DFT results

Crystal	Space group	Method	Remark	Result
NiFe7B4	Amm2	GGA-PBE	another spin order may be lower	magnetic moment 13.30 μB/formula unit
YSm2Mg	P4mm	GGA-PBEsol	another spin order may be lower	total magnetic moment per formula unit 13.15 μB
Ge2SiO6	Pnnm	HSE06 hybrid DFT	-	total magnetic moment 0.00 μB per formula unit
Sn5GdP4	R-3m	r2SCAN meta-GGA	the magnetic order is undecided	magnetic moment 0.00 μB per formula unit
CrTiAs	Pnma	r2SCAN meta-GGA	-	net magnetic moment 0.00 μB per formula unit
Zr2Sc6KN9	P63/mmc	r2SCAN meta-GGA	-	net moment 0.00 μB/formula unit
Mo2NbC2	Cmcm	GGA-PBEsol	-	net moment 0.00 μB/formula unit
Ni3In	P63/mmc	r2SCAN+rVV10	other calculations of this phase find no net moment	total magnetic moment 0.85 μB/formula unit
Ba3ZnFe2O9	P-3m1	r2SCAN+U	-	magnetic moment per formula unit 6.64 μB
PtRhNi6	P4/mmm	r2SCAN meta-GGA	-	magnetic moment per formula unit 6.28 μB
V3GeN	Cmcm	GGA-PBEsol	-	net moment 0.00 μB/formula unit
NaCuAl2Si	I4/mmm	r2SCAN meta-GGA	-	total magnetic moment 0.00 μB per formula unit
SnBiBaF7	P21/c	r2SCAN meta-GGA	-	total magnetic moment per formula unit 0.00 μB
Fe2BP3O12	P63/m	BLYP	in its own antiferromagnetic order	total magnetic moment per formula unit 0.00 μB
NiK2GeO4	Pc	PBE+U	another spin order may be lower	magnetic moment per formula unit 2.0 μB
Co8B3C	P422	HSE06 hybrid DFT	doubtful: it relaxed to a cell whose proportions differ from the given one's by over 8%; another spin order may be lower	total spin moment 13.74 μB/formula unit
Co2Cs2O5	Cmcm	r2SCAN meta-GGA	-	net magnetic moment 0.00 μB per formula unit
Cu2SbTeSe2	Imm2	r2SCAN meta-GGA	-	magnetic moment 0.00 μB/formula unit
AuTa4C3	P63/mmc	r2SCAN meta-GGA	-	magnetic moment per formula unit 0.00 μB
Fe2SrO4	P2/c	r2SCAN+U	-	magnetic moment 0.00 μB/formula unit
Cs4KCo2F12	P4/mmm	r2SCAN+U	the magnetic order is undecided	total spin moment per formula unit 5.00 μB
Al5IrZr	P4/mmm	r2SCAN meta-GGA	-	net magnetic moment 0.00 μB per formula unit
hexagonal Mn5Si3	P63/mcm	r2SCAN meta-GGA	-	total spin moment per formula unit 14.02 μB
CoFe4Mn4	I4/mmm	MS0	another spin order may be lower	magnetic moment per formula unit 14.28 μB
TiMn2O6	P42/mnm	r2SCAN+U	-	magnetic moment 0.00 μB/formula unit
FeCoRbF7	P4mm	r2SCAN meta-GGA	-	total spin moment 0.00 μB/formula unit
Mn8Cs3O17	C2/m	r2SCAN meta-GGA	another spin order may be lower	magnetic moment per formula unit 25.00 μB
CuPt-type GaInP2	-	r2SCAN meta-GGA	-	total magnetic moment per formula unit 0.00 μB
Mo2CS2	R-3m	r2SCAN+rVV10	-	magnetic moment per formula unit 0.00 μB
CuSiB6	Cmce	r2SCAN+rVV10	-	total magnetic moment per formula unit 0.00 μB
LaMnWO6	Cc	PBE+U	another spin order may be lower	net moment 4.00 μB/formula unit
TiCaLi2O4	I-42m	HSE06 hybrid DFT	-	total magnetic moment per formula unit 0.00 μB